Calculated properties

[PBEsol] Pr3Ta2N6 (space group I4/mmm): fully quasi-harmonic average linear thermal expansivity at 300 K using the PBEsol functional = 9.0 10⁻⁶/K, proportion of the expansion from γ > 0 modes offset by γ < 0 modes at 300 K in PBEsol = 0.0 %
[PBEsol] Nb5Ga4 (space group P63/mcm): fully quasi-harmonic average linear thermal expansivity at 300 K using the PBEsol functional = 7.8 10⁻⁶/K, proportion of the expansion from γ > 0 modes offset by γ < 0 modes at 300 K in PBEsol = 0.0 %
[PBEsol, fully quasi-harmonic] ZnZrN2 (space group P63/mmc): fully quasi-harmonic average linear thermal expansivity at 300 K using the PBEsol functional = 4.1 10⁻⁶/K
[PBEsol] Mg3V6C2N6 (space group P-31m): fully quasi-harmonic average linear thermal expansivity at 300 K using the PBEsol functional = 7.9 10⁻⁶/K, proportion of the expansion from γ > 0 modes offset by γ < 0 modes at 300 K in PBEsol = 0.0 %
[PBEsol, fully quasi-harmonic] ScSiB (space group P-6m2): fully quasi-harmonic average linear thermal expansivity at 300 K using the PBEsol functional = 9.0 10⁻⁶/K
[PBEsol] Th3Sb4 (space group I-43d): fully quasi-harmonic average linear thermal expansivity at 300 K using the PBEsol functional = 9.3 10⁻⁶/K, degree of cancellation of the positive part of the thermal expansion by negative-γ phonon modes at 300 K with the PBEsol functional = 0.0 %
[PBEsol] Ga3Al2SiSb4 (space group C2): fully quasi-harmonic average linear thermal expansivity at 300 K using the PBEsol functional = 5.2 10⁻⁶/K, proportion of the expansion from γ > 0 modes offset by γ < 0 modes at 300 K in PBEsol = 36 %
[PBEsol, fully quasi-harmonic] NbOsSn (space group F-43m): fully quasi-harmonic average linear thermal expansivity at 300 K using the PBEsol functional = 7.2 10⁻⁶/K